{"compound": "HfRu2As2", "space_group": "#139", "method": "MS-PBEl", "E_form [eV atom⁻¹]": -0.39}
{"compound": "ordered In0.75Al0.25Sb", "space_group": "#12", "system": "C2/m ordered phase, 46% dissimilar pairs", "method": "PET-MAD-S 1.6 (machine-learned potential)", "E_form [eV atom⁻¹]": -0.02}
{"compound": "Na4ZnP2", "space_group": "#166", "method": "MACE-MPA-0 (machine-learned potential)", "E_form [eV atom⁻¹]": -0.39}
{"compound": "ZrNbV2Ge2", "space_group": "P4mm", "method": "r²SCAN", "E_form [eV atom⁻¹]": -0.64}